DFT results

SrNb₄O₆(001)/Al(100) stack, fit 2; r2SCAN+rVV10; work of separation 1.31 J/m²; shortest distance across 2.80 Å; contact potential -1.42 eV
Fm-3m Ir(111) on Fm-3m Na2S(111); r2SCAN+rVV10 (remark: this method failed a lab check: work of separation); work of separation 0.611 J/m²